| crystal | space group | functional | remark | result |
|---|---|---|---|---|
| Nb<sub>2</sub>Mo<sub>3</sub>O<sub>14</sub> | Imm2 | r2SCAN+rVV10 | - | net moment per formula unit 0.00 μB |
| nickel oxide hydroxide | Cm | r2SCAN+U | - | magnetic moment 1.0 μB per formula unit |
| Mg<sub>6</sub>MnS<sub>8</sub> | Fm-3m | r2SCAN meta-GGA | - | magnetic moment 0.00 μB per formula unit |
| Rb2BiAuO4 | P-1 | r2SCAN meta-GGA | - | total spin moment 0.00 μB/formula unit |
| PtHf<sub>2</sub>Se<sub>4</sub>S<sub>2</sub> | C2/m | r2SCAN+D4 | - | magnetic moment 0.00 μB per formula unit |
| InTi<sub>5</sub>Se<sub>8</sub> | C2/m | r2SCAN meta-GGA | - | total magnetic moment 3.98 μB/formula unit |
| In<sub>3</sub>SbO<sub>7</sub> | Cmcm | HSE06 hybrid DFT | - | total spin moment per formula unit 0.00 μB |
| TiMn<sub>2</sub>Ga | Fm-3m | MGGAC | doubtful | total magnetization per formula unit 5.07 Bohr magnetons |